Ti-Nb-Ru compound TiNbRu (Cmcm)
functional: r²SCAN
calculated band gap: 0.00 eV

Fe-Pd-Pt-Cu compound FePdPtCu (I4̄m2)
functional: r²SCAN
calculated band gap: 0.00 eV

TlGaF₆ (thallium gallium fluoride) (R3̄)
functional: HSE
calculated band gap: 4.94 eV

ordered Mg₀.₇₅Hg₀.₂₅Se (Pm3̄m)
functional: M06-SX
calculated band gap: 0.00 eV

magnesium selenate (I4̄)
functional: HSE
calculated band gap: 6.29 eV

Ni₈SnAs₂ (nickel tin arsenide) (P1̄), (001) surface, 18.0 Å film
functional: HSE12s
calculated band gap: 0.00 eV

BaInAlF₆ (barium indium aluminum fluoride) (P3m1)
functional: HSE
calculated band gap: 5.10 eV

Ta-Zn-Al compound Ta₂ZnAl (Amm2), +2% biaxial strain in the (001) plane
functional: HSE
calculated band gap: 0.00 eV

BaCu2Ge (Pmmn)
functional: r²SCAN
calculated band gap: 0.00 eV

La-Y-Ga compound LaYGa (P4/nmm)
functional: r²SCAN
calculated band gap: 0.00 eV

GaNpO₄(OH)₂ (P1̄)
functional: HSE
calculated band gap: 2.96 eV

double perovskite La₂MgPtO₆
functional: r²SCAN
calculated band gap: 2.59 eV

Ni-Cu compound NiCu₃ (I4/mmm), (100) surface, 8.9 Å film
functional: HSE
calculated band gap: 0.00 eV
lab value: bulk Cu0.75Ni0.25 (alloy, Fm-3m): band gap = 0 eV (metallic, no gap)

magnesium orthogermanate (Fd3̄m), -1.5% uniaxial strain along [001]
functional: GLLB-SC
calculated band gap: 6.27 eV
lab value: Mg2GeO4 (spinel, Fd-3m): optical gap = 5.1 eV (film, spectroscopic ellipsometry)

Mg₂NbO₂F₃ (Pnma)
functional: HSE
calculated band gap: 0.74 eV

W₂Re₃O₂N₈H₅ (Cm)
functional: HSE
calculated band gap: 1.11 eV

Pb₃SnHg₂Te₆ (lead tin mercury telluride) (P3m1)
functional: HSE
calculated band gap: 0.00 eV

ordered Mg₀.₅Zn₀.₅Pt (Cmmm)
functional: r²SCAN
calculated band gap: 0.00 eV

Pd13Pt3 (Amm2)
functional: HSE
calculated band gap: 0.00 eV

ordered Sn₀.₂₅Si₀.₇₅ (R3m), +1.6% biaxial strain in the (0001) plane
functional: B1WC
calculated band gap: 0.94 eV

ZnNi₉O₁₀ (zinc nickel oxide) (P1̄)
functional: HSE
calculated band gap: 4.18 eV

RaIn₂Br₆ (radium indium bromide) (R3)
functional: r²SCAN+D3(BJ)
calculated band gap: 2.97 eV

BaZnTi₂N₄ (barium zinc titanium nitride) (Pc)
functional: r²SCAN
calculated band gap: 1.95 eV

RaPdF₆ (radium palladium fluoride) (R3̄m)
functional: HSE
calculated band gap: 4.36 eV